Simulation summary

| formula | space group | functional | remark | result |
|---|---|---|---|---|
| PdTeI | #131 | DFT-r2SCAN | - | net moment 0.00 μB/formula unit |
| Na4Ti2Se3S3 | P1 | r2SCAN+rVV10 | - | total spin moment 0.00 μB/formula unit |
| ZrSnSe4 | P-3m1 | optB86b-vdW | - | net magnetic moment 0.00 μB per formula unit |
| TaV$_2$Si | #131 | DFT-r2SCAN | - | magnetic moment 0.00 μB per formula unit |
| W2MnFe | P4/mmm | LAK | - | total magnetic moment 3.57 μB/formula unit |
| Rb$_2$Ta$_3$SnSb$_4$ | #166 | r2SCAN+rVV10 | - | net magnetic moment per formula unit 0.00 μB |
| MnRuNiAl | F-43m | DFT (LDA) | - | magnetic moment per formula unit 3.93 μB |
| Ti$_2$N$_2$IBr | #11 | r2SCAN+D4 | - | total magnetic moment 0.00 μB/formula unit |
| Zr$_3$Te | #82 | r2SCAN+rVV10 | - | magnetic moment 0.00 μB per formula unit |
| Hf2VPd2 | I4/mmm | DFT-PBEsol | another spin order may be lower | magnetic moment 2.45 μB per formula unit |
| Co$_2$FeSi | #225 | DFT-PBE | - | net magnetic moment per formula unit 5.45 μB |
| spinel CuCo$_2$S$_4$ | - | r2SCAN+rVV10 | - | net magnetic moment 0.00 μB per formula unit |
| FeZn$_3$Te$_4$ | #111 | DFT-HSE06 | - | total spin moment per formula unit 0.00 μB |
| delafossite AgInO2 | R-3m | r2SCAN+rVV10 | - | magnetic moment 0.00 μB/formula unit |
| Y$_5$Fe$_2$S$_2$ | #63 | DFT-r2SCAN | - | magnetic moment per formula unit 0.00 μB |
| NaCl | #160 | DFT (LDA) | - | magnetic moment per formula unit 0.00 μB |